When n-type carriers in tetragonal BiNbO₄ [I4₁/a] is calculated with r²SCAN + spin-orbit coupling, the 900 K Seebeck coefficient when doped to 1e+18 carriers per cubic centimeter is -833 μV/K, the 900 K Seebeck coefficient when doped to 1e+19 carriers per cubic centimeter is -634 μV/K, the 900 K Seebeck coefficient when doped to 1e+20 carriers per cubic centimeter is -436 μV/K and the 900 K Seebeck coefficient when doped to 1e+21 carriers per cubic centimeter is -238 μV/K.
We ran r2SCAN on a-Lu₀.₉Ti₀.₁O₁.₅₅ in contact with GaN (remark: a learned potential made the glass) and found that its density of the insulating layer is 8.703 g/cc and its ε_inf (insulator) is 3.783.
When monoclinic (N₂H₆)(H₂PO₄)₂ [P2₁/c] is calculated with r²SCAN+rVV10, the number of electrons in occupied 2p states per O atom is 5.0 and the occupied O 2p band centre relative to the VBM is -2.50 eV.
When CsRbAgBi [P21/m] is calculated with optB88-vdW, the computed minimum vertical band gap is 0.836 eV.
When orthorhombic Sr₂SnO₄ [Cmce] (at 10 GPa) is calculated with HSE06, the atomic volume is 13.8 Å³ per atom.
We ran r2SCAN on the (101) surface of Mg3HfRh4 [P4/mmm] (ending in 2 Mg over 2 Rh) and found that its work function φ is 3.58 eV.
We ran HSE06 on the (311) surface of RaF2 [Fm-3m] (9.5 Å film) and found that its surface ionization potential (IP) is 7.21 eV.
We ran r2SCAN on tetragonal LaRhAl₅ [P4/mmm] and found that its imaginary part of the interband dielectric function at 3 eV is 16 and its imaginary part of the interband dielectric function at 5 eV is 7.3.
When monoclinic SiTeS [P2₁/c] is calculated with r²SCAN+rVV10 shifted to the HSE06 gap, the direct optical absorption onset E_onset at 1 μm⁻¹ is 2.81 eV, the computed absorption onset energy minus bandgap is 0.14 eV, the direct optical absorption onset E_onset at 10 μm⁻¹ is 3.11 eV, the absorption coefficient at 589 nm from direct transitions is 0.00 per μm and the photovoltaic efficiency limit of a 0.5 μm film from direct optical transitions is 6.5 %.
When tetragonal SrNiPdAs₂ [P4/nmm] is calculated with r2SCAN, the first-neighbor distance r(Ni–As) is 2.43 Å, the first-neighbor distance r(Pd–As) is 2.54 Å and the first-neighbor distance r(Sr–Ni) is 3.26 Å.
In the lab, BaVF5 (phase not stated) shows a Curie-Weiss temperature of -45 K (magnetic susceptibility). When monoclinic BaVF₅ [C2/c] is calculated with r²SCAN+U, the T_ord (mean field) is 16 K and the Θ_CW is -15 K.
We ran r²SCAN+rVV10 on monoclinic Cs₂GeS₃ [C2/m] and found that its number of electrons in occupied 5p states per Cs atom is 6.0, its occupied Cs 5p band centre relative to the VBM is -7.40 eV, its number of electrons in occupied 4s states per Ge atom is 1.2, its occupied Ge 4s band centre relative to the VBM is -9.47 eV, its number of electrons in occupied 4p states per Ge atom is 2.2 and its number of electrons in occupied 3p states per S atom is 4.9.
We ran r²SCAN+rVV10 on rhombohedral Tl₄Sc₃NpSe₈ [R3̄m] and found that its basal-plane hole effective mass is 0.69 mₑ.
When CaMn2Bi2 [P21/m] is calculated with r²SCAN + spin-orbit coupling, the magnetic anisotropy energy density is 1.53 MJ/m³ and the magneto-crystalline anisotropy energy E_MCA is 0.63 meV per magnetic atom.
When orthorhombic ZnCrVO₄ [Imma] is calculated with r²SCAN+U, the electron effective mass is 4.40 mₑ.
We ran r2SCAN on Sr2Au3Sn4Ge [P-4m2] and found that its computed energy gap including spin-orbit interaction is 0.00 eV.
We ran r2SCAN on SnGe5 [Imm2] (+3% biaxial strain in the (010) plane) and found that its lowest q = 0 optical phonon frequency ν_opt (minus sign if imaginary) is 68.29 cm⁻¹.
We ran r2SCAN on tetragonal Mn₄Ni₂As [P4/mmm] and found that its shear modulus is 51 GPa and its Young's modulus (Y) is 128 GPa.
When trigonal PbInCrF₆ [P3̄1c] is calculated with HSE06, the computed E_g^dir is 3.13 eV and the computed energy gap including spin-orbit interaction is 2.80 eV.
When trigonal InGaAl₂Cl₈ [P3̄m1] is calculated with r²SCAN+rVV10, the EFG V_zz (In) is -3.33 ×10²¹ V/m², the η of the EFG at In is 0.00, the magnitude of C_Q(In) is 62.1 MHz, the frequency of the uppermost In NQR line is 10.4 MHz, the EFG V_zz (Ga) is -1.04 ×10²¹ V/m² and the η of the EFG at Ga is 0.00.
When BaFeRuO6 [P312] is calculated with HSE06, the largest absolute integrated magnetization in any Fe atomic sphere is 3.95 μ_B and the largest absolute integrated magnetization in any Ru atomic sphere is 0.52 μ_B.
When MnGeO2 [P21] is calculated with r²SCAN+U+rVV10 (remark: elastically unstable), the elastic tensor component C44 is 7.9 GPa, the elastic tensor component C55 is 20.9 GPa, the elastic tensor component C66 is -3.7 GPa, the elastic tensor component C15 is -0.2 GPa, the elastic tensor component C25 is 0.2 GPa and the elastic tensor component C35 is 0.1 GPa.
When YCu2Zn2 [P4/nmm] is calculated with r2SCAN, the first-neighbor distance r(Cu–Zn) is 2.42 Å and the first-neighbor distance r(Y–Cu) is 3.01 Å.
We ran r²SCAN+rVV10 on Cu(111) on top of anatase-structured TiO₂(001) and found that its separation between the metal and substrate slabs is 1.49 Å.